GaHg₂CuS₄ [I-4, #82], Hᵢ, in the growth environment that most promotes this defect
functional: r²SCAN with HSE06 band edges
formation energy with Fermi level in mid gap: 0.97 eV

Cd₄Te₃Se [R3m, #160], Eu_{Cd}, 3a position (0, 0, 0.74), optimal growth conditions for forming this defect
functional: r²SCAN+rVV10 with HSE06 band edges
remark: further charges may be stable
formation energy with Fermi level in mid gap: 1.59 eV

BeZn₄S₅ [I-4m2, #119], V_{S}, Wyckoff position 2c at (0, 0.5, 0.25), growth conditions giving the defect its lowest formation energy
functional: r²SCAN with HSE06 band edges
formation energy with Fermi level in mid gap: 1.93 eV

Ca2Sb2S5 [P21/c], interstitial H, in the growth that favours it most
functional: r²SCAN+rVV10 with HSE06 band edges
formation energy with Fermi level in mid gap: 1.45 eV

Cd₂TeSe [P-4m2, #115], Te_{Cd}, in the growth environment that most promotes this defect
functional: r²SCAN+rVV10 with HSE06 band edges
remark: further charges may be stable
formation energy with Fermi level in mid gap: 1.49 eV

Sr4BiI5 [C2/m], interstitial Sr, in the growth that favours it most
functional: r²SCAN+rVV10 with HSE06 band edges
remark: further charges may be stable
formation energy with Fermi level in mid gap: -0.17 eV

In₃Sc₂YSe₆ [C2/m, #12], Sn_{In}, defect at 2d (0, 0.5, 0.5), synthesis conditions under which it forms most readily
functional: r²SCAN+rVV10 with HSE06 band edges
remark: further charges may be stable
formation energy with Fermi level in mid gap: 1.12 eV

Hf3ZrO8 [P1], Zr vacancy, in the growth that favours it most
functional: r²SCAN with HSE06 band edges
formation energy with Fermi level in mid gap: 1.88 eV

alpha-Li₃BO₃, Liᵢ, in the growth environment that most promotes this defect
functional: r²SCAN with HSE06 band edges
formation energy with Fermi level in mid gap: 0.12 eV

MoWSe₄ [P-6m2, #187], V_{Se}, 2i site at (2/3, 1/3, 0.37), under the growth conditions most favorable for the defect
functional: r²SCAN+rVV10 with HSE06 band edges
formation energy with Fermi level in mid gap: 2.16 eV

Be2PN3 [Cmc21], Mn on Be's site, in the growth that favours it most
functional: r²SCAN with HSE06 band edges
formation energy with Fermi level in mid gap: 2.01 eV

zincblende ZnS [F-43m, #216], F_{S}, in the growth environment that most promotes this defect
functional: r²SCAN with HSE06 band edges
formation energy with Fermi level in mid gap: 1.01 eV

MgSiAsP [Cc, #9], Nb_{Si}, in the growth environment that most promotes this defect
functional: r²SCAN with HSE06 band edges
formation energy with Fermi level in mid gap: 2.45 eV

half-Heusler SnNiHf [F-43m, #216], V_{Hf}, in the growth environment that most promotes this defect
functional: r²SCAN with HSE06 band edges
remark: further charges may be stable
formation energy with Fermi level in mid gap: 3.07 eV

In₂La₂BaO₇ [P4₂/mnm, #136], Mg_{La}, in the growth environment that most promotes this defect
functional: r²SCAN with HSE06 band edges
remark: further charges may be stable
formation energy with Fermi level in mid gap: 0.90 eV

PtLi₂H₆ [Fm-3m, #225], Cd_{Li}, assuming phase equilibrium with the bulk decomposition products
functional: r²SCAN with HSE06 band edges
formation energy with Fermi level in mid gap: 0.40 eV